Computed values

Crystal  Space group  Functional  Result
LaCoRhGe2  I-4m2  DFT-r2SCAN  volume of the conventional unit cell (Z = 2) 182.1 Å³
Ba₂Ru₇O₁₈  P1̄  DFT-r2SCAN  unit cell volume (Z = 1) 326.4 Å³; volume per atom 12.09 Å³
Al₂TeSBr₂  P1̄  r2SCAN+D4  volume of the conventional unit cell (12 atoms) 360.3 Å³
RbLiCuPO₄  P3₂  DFT-r2SCAN  conventional cell volume 328.1 Å³; number of formula units Z 3
AlCuZn2  P63/mmc  DFT-PBEsol  unit cell volume 114.7 Å³; number of formula units Z 2
AlHTe  P21/c  r2SCAN+rVV10  volume of the unit cell 247.3 Å³; number of formula units Z 4
face-centered cubic Ar  -  r2SCAN+D3(BJ)  cell volume (4 atoms) 148.5 Å³
SrTlO3  Pm-3m  MACE-MPA-0 (machine-learned potential)  volume of the conventional unit cell 79.47 Å³; number of formula units Z 1; volume per atom 15.89 Å³
HfNi2B2  C2/c  DFT-r2SCAN  unit cell volume (20 atoms) 208.0 Å³; volume per atom 10.40 Å³
Ti₆Al₂O  P3̄m1  DFT-PBEsol  unit cell volume 132.1 Å³; number of atoms in the cell 9
Ca₆MgAu₂  Immm  DFT-r2SCAN  volume of the unit cell 1143 Å³; number of atoms in the cell 36; volume per atom 31.75 Å³
LuAu₂  P6/mmm  OFR2  unit cell volume (3 atoms) 60.07 Å³; volume per atom 20.02 Å³
CdPbN₂  I4̄2d  DFT-PBEsol  cell volume V 268.5 Å³; number of formula units Z 4; volume per atom 16.78 Å³
TaMnNi₂  I4/mmm  rSCAN  cell volume V (Z = 2) 101.0 Å³
KYCo2O6  P4/mmm  MACE-MPA-0 (machine-learned potential)  volume of the conventional unit cell 110.4 Å³; number of atoms in the cell 10
Na2BaZn  P4mm  DFT-PBEsol  unit-cell volume (Z = 1) 136.2 Å³; volume per atom 34.05 Å³